First-principles data

With r2SCAN, we obtain for Ga2SSeTe in Cm a cell volume (Z = 2) of 266.1 Å³. Calculations on CsRbCa2AsSb in P4mm, #99 with r2SCAN+SOC yield a cell volume of 235.8 Å³ and a number of formula units Z of 1. Calculations on InAl3PSb3 in Pmm2, #25 with OFR2 yield a cell volume of 222.9 Å³, a number of formula units Z of 1 and a volume per atom of 27.86 Å³. With Stillinger-Weber (force field), we obtain for ordered ZnS0.5Se0.5 in R3m, #160 a cell volume (hexagonal axes) of 257.1 Å³ and a number of atoms in the cell of 12. Calculations on YRhGe2 in Immm, #71 with PBE yield a cell volume (32 atoms) of 612.8 Å³ and a volume per atom of 19.15 Å³. With PET-MAD-S 1.6 (machine-learned potential), we obtain for InGaSe2 in I222, #23 a cell volume of 417.7 Å³ and a number of formula units Z of 4. With r2SCAN, we obtain for Sc2SnS5 in Imm2, #44 a cell volume (16 atoms) of 370.2 Å³. Calculations on LuCm3V4O16 in C222 with r2SCAN yield a cell volume (48 atoms) of 665.3 Å³. With PBE+U, we obtain for RbNa7Fe2O6 in C2/m, #12 a cell volume (32 atoms) of 535.4 Å³ and a volume per atom of 16.73 Å³. With PBEsol, we obtain for antifluorite Mg2Ge in Fm-3m a cell volume (12 atoms) of 258.2 Å³ and a volume per atom of 21.52 Å³. With HSE06, we obtain for La2Pd2O5 in P42/m, #84 a cell volume of 251.3 Å³ and a number of atoms in the cell of 18. With r2SCAN, we obtain for K2BiRuO6 in R-3, #148 a cell volume (hexagonal axes, Z = 6) of 944.4 Å³. Calculations on CuPtSb in F-43m, #216 with LDA yield a cell volume of 217.3 Å³ and a number of atoms in the cell of 12. With r2SCAN+rVV10, we obtain for PbMn2I6 in C2/m a cell volume (18 atoms) of 662.9 Å³ and a volume per atom of 36.83 Å³. With HSE06, we obtain for MgCd2BeS4 in Pmn21, #31 a cell volume (Z = 2) of 344.0 Å³ and a volume per atom of 21.50 Å³. Calculations on RbCN in Pmmn, #59 with PBEsol yield a cell volume (Z = 2) of 153.8 Å³.